Simulation summary

formula	symmetry	system	functional	remark	result
film of Ni(111) on C-terminated MoC(0001)	-	-	r2SCAN+rVV10	this method failed its lab check	interfacial work of separation 6.09 J/m²; W$_{adh}$ (upper limit 2 × metal surface energy) 4.94 J/m²; wetting angle 0 °
cubic ZnNbCu$_{4}$	F$\bar{4}$3m	on the lattice of MgNbCu4	r2SCAN-L	-	calculated E$_{gap}$ 0.00 eV